First-principles data

MnAs<sub>2</sub>O<sub>7</sub> [P2<sub>1</sub>] by r²SCAN+U → nearest neighbours (As–O) 1.66 Å, nearest neighbours (Mn–O) 1.88 Å
CuRh<sub>2</sub>Mg [C2/m] by r2SCAN → nearest neighbours (Rh–Cu) 2.61 Å, nearest neighbours (Mg–Rh) 2.66 Å
CdCe<sub>2</sub>Na<sub>3</sub>S<sub>6</sub> [C2/m] by r2SCAN → nearest neighbours (Ce–S) 2.78 Å, nearest neighbours (Cd–S) 2.79 Å, nearest neighbours (Na–S) 2.90 Å
Sn<sub>4</sub>Cu<sub>3</sub>PdLa<sub>2</sub> [P-4m2] by r2SCAN → nearest neighbours (Cu–Sn) 2.55 Å, nearest neighbours (Pd–Sn) 2.64 Å, nearest neighbours (La–Pd) 3.42 Å
ScTlCl<sub>4</sub> [P2/c] by r²SCAN+rVV10 → nearest neighbours (Sc–Cl) 2.39 Å, nearest neighbours (Tl–Cl) 3.11 Å
AlSc<sub>2</sub>Si<sub>2</sub> [Immm] by r2SCAN → nearest neighbours (Si–Si) 2.34 Å, nearest neighbours (Al–Si) 2.53 Å, nearest neighbours (Sc–Si) 2.84 Å
AlPd<sub>3</sub>Y<sub>2</sub> [P6<sub>3</sub>/mmc] by r2SCAN → nearest neighbours (Pd–Al) 2.63 Å, nearest neighbours (Y–Pd) 3.01 Å
NaCe4S5 [I4/m] by r2SCAN → nearest neighbours (Ce–S) 2.89 Å, nearest neighbours (Na–S) 2.90 Å
ZnAgBa<sub>4</sub> [P4/mmm] by r²SCAN+rVV10 → nearest neighbours (Ba–Zn) 3.47 Å, nearest neighbours (Ba–Ag) 3.48 Å
PuRb<sub>5</sub>O<sub>6</sub> [C2/m] by r2SCAN → nearest neighbours (Pu–O) 2.02 Å, nearest neighbours (Rb–O) 2.77 Å
BiRuSc<sub>4</sub> [C2/c] by r2SCAN → nearest neighbours (Sc–Ru) 2.67 Å, nearest neighbours (Sc–Bi) 3.08 Å
Ni<sub>3</sub>Mn [C2/m] by r2SCAN → nearest neighbours (Ni–Ni) 2.42 Å, nearest neighbours (Mn–Ni) 2.51 Å
GaZnIrCa [Amm2] by r2SCAN → nearest neighbours (Ir–Ga) 2.51 Å, nearest neighbours (Ir–Zn) 2.56 Å, nearest neighbours (Ca–Ir) 2.88 Å
TaAuS<sub>3</sub> [Pnma] by r2SCAN → nearest neighbours (Ta–S) 2.29 Å, nearest neighbours (Au–S) 2.42 Å
IrNi<sub>2</sub>Fe [P4/mmm] by r2SCAN → nearest neighbours (Fe–Ir) 2.55 Å, nearest neighbours (Ni–Ni) 2.55 Å
TiNaKF<sub>6</sub> [P312] by r2SCAN → nearest neighbours (Ti–F) 1.88 Å, nearest neighbours (Na–F) 2.27 Å, nearest neighbours (K–F) 2.67 Å
Sn<sub>2</sub>In<sub>3</sub>PdBa<sub>3</sub> [P-62m] by r2SCAN → nearest neighbours (Pd–In) 3.11 Å, nearest neighbours (In–Sn) 3.19 Å, nearest neighbours (Ba–Pd) 3.22 Å
wolframite-type indium tantalate by r2SCAN → nearest neighbours (Ta–O) 1.89 Å, nearest neighbours (In–O) 2.13 Å
Ti2Pd2Zn [P4/mbm] by r2SCAN → nearest neighbours (Ti–Pd) 2.54 Å, nearest neighbours (Pd–Zn) 2.82 Å
Cd<sub>2</sub>HgTe<sub>3</sub> [Cmc2<sub>1</sub>] by r²SCAN+rVV10 → nearest neighbours (Cd–Te) 2.82 Å, nearest neighbours (Hg–Te) 2.83 Å
Ir<sub>4</sub>Cr<sub>3</sub>W [I4/mmm] by r2SCAN → nearest neighbours (Cr–Ir) 2.68 Å, nearest neighbours (W–Ir) 2.68 Å
SnZn<sub>2</sub>Ag<sub>5</sub> [I4/mmm] by r2SCAN → nearest neighbours (Ag–Ag) 2.83 Å, nearest neighbours (Ag–Sn) 2.83 Å, nearest neighbours (Ag–Zn) 2.83 Å
Cs2Ni2PaS4 [C2/m] by r2SCAN → nearest neighbours (Ni–S) 2.30 Å, nearest neighbours (Pa–S) 2.65 Å, nearest neighbours (Cs–S) 3.38 Å
C<sub>21</sub>H<sub>15</sub>BrN<sub>2</sub>S [P-1] by r²SCAN+rVV10 → nearest neighbours (C–H) 1.08 Å, nearest neighbours (C–N) 1.31 Å, nearest neighbours (C–C) 1.37 Å, nearest neighbours (C–S) 1.72 Å, nearest neighbours (C–Br) 1.87 Å